According to r2SCAN meta-GGA, Y5Cr2C7 (Cmmm) has a shear modulus of 73.0 GPa, a Young's modulus of 183 GPa, a Poisson ratio of 0.25, a density of 5.31 g/cm³, a hydrostatic bulk modulus of 122 GPa and a universal anisotropy index of 1.1.